- 1T-ferrous iodide: rev-vdW-DF2 unit cell volume 89.93 Å³, number of formula units Z 1, volume per atom 29.98 Å³
- TaNbMoP₃ (No. 146): r2SCAN cell volume V (hexagonal axes) 277.1 Å³, number of formula units Z 3
- Cs₅U₂S₄ICl₈ (No. 71): r2SCAN+rVV10 volume of the conventional unit cell (40 atoms) 1341 Å³
- CoSi₂ (cobalt disilicide) (No. 140): GFN1-xTB (tight binding) volume of the unit cell 156.8 Å³, number of formula units Z 4
- TaRh₃ (No. 194): r2SCAN conventional cell volume 115.4 Å³, number of formula units Z 2
- TlF (P4/nmm): r2SCAN+rVV10 unit cell volume 81.40 Å³, number of atoms in the cell 4
- D022 TaAl3 (I4/mmm): EAM (force field) cell volume (8 atoms) 134.7 Å³, volume per atom 16.84 Å³
- RbKHgTe (No. 216): HSE06 cell volume (Z = 4) 625.0 Å³
- V12MoSi3 (Pmmm): r2SCAN unit cell volume (Z = 1) 209.1 Å³
- Na₂GeTeO₆ (No. 146): HSE06 unit cell volume (hexagonal axes) 361.5 Å³, number of formula units Z 3
- YZn2Ge (Amm2): r2SCAN volume of the conventional unit cell (Z = 4) 298.2 Å³
- MgAg2SiTe2S2 (C2): optB88-vdW cell volume V (16 atoms) 422.3 Å³
- NaCa₂OsO₆ (No. 14): r2SCAN conventional cell volume 248.0 Å³, number of atoms in the cell 20, volume per atom 12.40 Å³
- PrMn₃FeB (No. 191): PBE volume of the conventional unit cell 165.8 Å³, number of formula units Z 2
- BaCo₂Ge₂ (No. 139): HSEsol conventional cell volume (10 atoms) 186.5 Å³
- LiBaAs (No. 187): r2SCAN+rVV10 unit-cell volume (Z = 1) 80.37 Å³
- BiSb (bismuth antimonide) (No. 13): PBEsol unit cell volume 258.9 Å³, number of formula units Z 4
- Sn₂H₇N₃O₂ (No. 2): HSE06+D3(BJ) unit cell volume 332.2 Å³, number of formula units Z 2, volume per atom 11.86 Å³
- Ga7N3As4 (R3): PET-OMAD-S (machine-learned potential) volume of the conventional unit cell (hexagonal axes, Z = 3) 709.9 Å³, volume per atom 16.90 Å³
- YGaTe3 (Cmc21): PET-OMat-S+D3(BJ) (machine-learned potential) conventional cell volume 659.2 Å³, number of formula units Z 4
- Mg2CuAl (Cmcm): r2SCAN unit cell volume (16 atoms) 276.3 Å³
- Lu₁₂Ni₂Sn₃ (No. 139): r2SCAN unit cell volume 856.1 Å³, number of formula units Z 2
- NaSbSeS (No. 10): PBEsol unit-cell volume 190.9 Å³, number of atoms in the cell 8, volume per atom 23.87 Å³
- RuNiIrAl2 (I4mm): PBE cell volume V 135.2 Å³, number of formula units Z 2